{"formula": "OsSe2", "sg": "Pa-3", "xc": "r2SCAN meta-GGA", "ρ [g cm⁻³]": 10.84, "cohesive energy per atom [eV atom⁻¹]": 4.66, "electronic DOS g(EF) [per eV per atom]": 0.018, "experiment": "cohesive energy 4.42 eV per atom (heats of formation)"}
{"formula": "Sn3ZnO4", "sg": "Pmm2", "case": "two-dimensional structure, 2-layer", "xc": "MACE-MPA-0+D3(BJ) (machine-learned potential)", "energy of cleavage [J m⁻²]": 0.48}
{"formula": "YLuO3", "sg": "P3m1", "case": "under biaxial strain of +1.5% in the (0001) plane", "xc": "LAK", "hole effective mass mh* harmonically averaged over directions [m₀]": 0.973, "strain energy Es [meV atom⁻¹]": 5.046, "half-trace of the in-plane stress tensor (compression negative) [GPa]": 4.123}
{"formula": "ordered Hf0.5Zr0.5O2", "sg": "P-4m2", "case": "neutral Hf vacancy, cell size N_atoms = 24", "xc": "DFT (PBE)", "total magnetic moment per cell [Bohr magnetons]": 4, "max. atomic spin moment ms [Bohr magnetons]": 0.732}